DFT results

Calculations on Li2TaO3 (C2/c) with RPA@r²SCAN yield a ΔE vs. C2/m order of 57.64 meV atom⁻¹.

Calculations on NbNi12Sn3 (P4/mmm) with r2SCAN yield an electron occupation of the 4d subshell per niobium atom of 4.3, an occupied Nb 4d band center relative to the Fermi level of -3.73 eV, an electron occupation of the 3d subshell per nickel atom of 8.9, an occupied Ni 3d band center relative to the Fermi level of -2.10 eV, an electron occupation of the 5s subshell per tin atom of 1.5 and an occupied Sn 5s band center relative to the Fermi level of -8.79 eV.

With r2SCAN, we obtain for Mg6PdO8 (Fm-3m) a static k value of 9.

Calculations on a HoTl (110) (Pm-3m)/BiF3 (010) (Pnma) stack with r²SCAN+rVV10 yield a closest atomic contact across the interface of 2.12 Å and an interfacial dipole of -0.32 eV.

Calculations on C9H7ClN2S2 (P2_1) with r²SCAN+rVV10 shifted to the HSE06 gap yield a calculated optical absorption onset relative to E_g of 0.02 eV, an E_onset (direct absorption, α = 10/μm) of 2.52 eV, a direct optical absorption coefficient α at λ = 589 nm of 0.00 per μm and a maximum theoretical PV efficiency for a 0.5-micrometer-thick absorber (direct absorption only) of 11.6 %.

Calculations on Sr2Ag6Zn (P-3m1) with r2SCAN yield an interband ε_2 averaged over 800–2500 nm of 48.

Calculations on the chalcopyrite AlCuTe2 (110) surface with r2SCAN yield a surface ionisation energy of 5.2 eV.

Calculations on Ta2ScS6 (P-31m) with G0W0@r²SCAN yield a G0W0 quasiparticle lifetime of electrons 2 eV above the Fermi level of 1.3 fs, an inelastic mean free path (IMFP) of 2 eV electrons from G₀W₀ of 0.3 nm, an inelastic mean free path (IMFP) of 5 eV electrons from G₀W₀ of 0.5 nm, a G0W0 hole lifetime at 2 eV of 5.8 fs and a G0W0 hole inelastic mean free path at 2 eV of 1.9 nm.